Computed values

DFT (PBE) gives alpha-NbPt₃ a volume of the conventional unit cell (8 atoms) of 127.4 Å³.
MACE-MPA-0 (machine-learned potential) predicts that ScZrRuRh (space group F-43m) has a volume of the conventional unit cell (16 atoms) of 274.7 Å³ and a volume per atom of 17.17 Å³.
r2SCAN meta-GGA gives V₂MoCrN₄ (space group P-6m2) a volume of the conventional unit cell of 70.46 Å³ and a number of formula units Z of 1.
r2SCAN+U gives Al₂Ti₃O₅ (space group C2/m) a volume of the conventional unit cell of 211.8 Å³ and a number of formula units Z of 2.
SevenNet-0 (machine-learned potential) predicts that Ti₇Mn₂ (space group C2/m) has a volume of the conventional unit cell of 276.9 Å³ and a number of atoms in the cell of 18.
DFT (PBE) predicts that Ge₂SeTe (space group R-3m) has a volume of the conventional unit cell (hexagonal axes) of 300.6 Å³ and a number of formula units Z of 3.
r2SCAN meta-GGA predicts that Mg2NiCuGe2 (space group Ibam) has a volume of the conventional unit cell (Z = 4) of 383.3 Å³.
vdW-DF-cx gives K₂PdF₃Br (space group Amm2) a volume of the conventional unit cell of 282.8 Å³ and a number of atoms in the cell of 14.
DFT (PBEsol) predicts that Zr₄AuC₂As (space group P-6m2) has a volume of the conventional unit cell (8 atoms) of 129.8 Å³ and a volume per atom of 16.23 Å³.
DFT (PBEsol) gives Pd₃Ni₄ (space group Immm) a volume of the conventional unit cell (14 atoms) of 172.3 Å³.
r2SCAN meta-GGA predicts that Rb₂TlNO₄ (space group Imm2) has a volume of the conventional unit cell of 281.6 Å³ and a number of atoms in the cell of 16.
PET-OMat-S (machine-learned potential) gives InAlPAs (space group P3m1) a volume of the conventional unit cell of 99.65 Å³ and a number of formula units Z of 1.